formula  space group  method  result
InTe  Pm-3m  DFT (r2SCAN)  cell volume V (Z = 1) 57.44 Å³
NiCu4  C2/m  PET-OMAD-S (machine-learned potential)  volume of the unit cell 110.7 Å³; number of formula units Z 2
Mo13N24  R-3m, no. 166  r²SCAN+rVV10  conventional cell volume (hexagonal axes) 1049 Å³; number of atoms in the cell 111
Cs2InSbBr6  Fm-3m  DFT-PBE  unit cell volume 1602 Å³; number of atoms in the cell 40
NbTi2Se6  R-3  rVV10  cell volume (hexagonal axes, Z = 3) 609.3 Å³
AgKSe  P63/mmc, no. 194  r²SCAN+rVV10  conventional cell volume (6 atoms) 158.6 Å³; volume per atom 26.43 Å³
ZrFe2Cu  I4/mmm  DFT (r2SCAN)  conventional cell volume (Z = 4) 236.6 Å³; volume per atom 14.79 Å³
antiperovskite Ca3OSn  Pm-3m, no. 221  DFT (r2SCAN)  unit cell volume (5 atoms) 111.8 Å³
Mo2PdV3  P4/mmm, no. 123  PET-OMat-S (machine-learned potential)  cell volume (Z = 1) 87.51 Å³
Ba4BiO8Ta  Cmmm, no. 65  DFT-PBEsol  cell volume 487.6 Å³; number of atoms in the cell 28
Sn2(AsO4)(PO4)(OH)2·2H2O  P1  DFT (r2SCAN)  unit-cell volume 225.9 Å³; number of formula units Z 1
lanthanum tantalate  P21/c, no. 14  DFT (r2SCAN)  unit cell volume 987.1 Å³; number of atoms in the cell 72
Ca3Cu3P2Sb  P-62m  DFT-PBEsol  volume of the unit cell (Z = 1) 163.9 Å³; volume per atom 18.21 Å³
Ge2IrPdRu4  P-4m2, no. 115  SevenNet-l3i5 (machine-learned potential)  unit cell volume 116.0 Å³; number of atoms in the cell 8; volume per atom 14.50 Å³
GaMoZn2  P4/mmm, no. 123  BLYP  cell volume V 61.18 Å³; number of formula units Z 1
N14Re7Zr2  C2221, no. 20  DFT (r2SCAN)  unit-cell volume 1062 Å³; number of formula units Z 4
In2SnO4  C2/c  r²SCAN+rVV10  unit-cell volume (Z = 8) 845.0 Å³
NaLi2Sb  Fm-3m  DFT-PBEsol  conventional cell volume 311.3 Å³; number of formula units Z 4
AlF6Li2  P42/mnm, no. 136  DFT (r2SCAN)  unit cell volume 178.6 Å³; number of formula units Z 2
F5LaSr  P4/mmm, no. 123  r²SCAN+rVV10  volume of the conventional unit cell 95.41 Å³; number of formula units Z 1; volume per atom 13.63 Å³
GaLiYb  P-6m2, no. 187  MACE-MPA-0 (machine-learned potential)  unit cell volume (Z = 3) 203.1 Å³; volume per atom 22.57 Å³
RbCrMo2O8  P-3  DFT (r2SCAN)  cell volume V 201.6 Å³; number of formula units Z 1
BaIn2La2Se7  Pbam, no. 55  BLYP  conventional cell volume 731.5 Å³; number of atoms in the cell 24
TaNb3O8  Cmmm  DFT (r2SCAN)  conventional cell volume (24 atoms) 283.4 Å³